Calculated properties

| compound | symmetry | method | formation energy [eV/atom] |
|---|---|---|---|
| Mn2MoWP4 | P-6m2, No. 187 | DFT-r2SCAN | -0.6 |